According to r2SCAN, ZnBiCa2O5 (space group Cmc21) has a vibrational free energy F_vib at T = 50 K of 50 meV atom⁻¹, a vibrational free energy F_vib at T = 100 K of 48 meV atom⁻¹, a vibrational free energy F_vib at T = 200 K of 37 meV atom⁻¹, a vibrational free energy F_vib at T = 298 K of 16 meV atom⁻¹, a vibrational free energy F_vib at T = 600 K of -86 meV atom⁻¹ and a vibrational free energy F_vib at T = 1000 K of -280 meV atom⁻¹.

At the r2SCAN level, B20 RuGe (space group P213) shows a magnetization M of 0.00 μ_B/atom.